Computed values

At the r²SCAN level, a (110) slab of ZrCu4Ag [F-43m, no. 216] (2 Cu termination above ZrCu2Ag and, on the other side, ZrCu2Ag termination above 2 Cu) shows an averaged surface energy E_surf of 1.88 J m-2 and a mean direction-averaged surface stress (tensile positive) of 1.5 N/m.

According to r²SCAN, a (100) slab of Ta2C [Pnnm, no. 58] (2 Ta termination above C and, on the other side, C termination above 2 Ta) has an averaged surface energy E_surf of 3.81 J m-2 and a mean direction-averaged surface stress (tensile positive) of 2.0 N/m.

At the r²SCAN level, a (0001) slab of Laves phase U2Fe3Ge [P6_3/mmc, no. 194] (U termination above Ge and, on the other side, 3 Fe termination above U) shows an averaged surface energy E_surf of 1.72 J m-2 and a mean direction-averaged surface stress (tensile positive) of 2.3 N/m.